Formula & Symmetry & Method & Result \\
\hline
KAgY2S4 & R-3m & HSE06 & calculated smallest direct band-gap energy E$_{g}$,dir 3.47 eV \\
monoclinic YAcNb$_{2}$O$_{8}$ & No. 5 & r2SCAN & E$_{form}$ -3.41 eV per atom \\